DFT results

CuAl0.1Sc0.9O2 (space group P6_3/mmc), random solid solution by HSE06 → band gap from the valence band maximum to the conduction band edge near k = (0.42, 0.15, 0.06) 3.93 eV, band gap to the lowest conduction state at the zone centre (Γ) 3.94 eV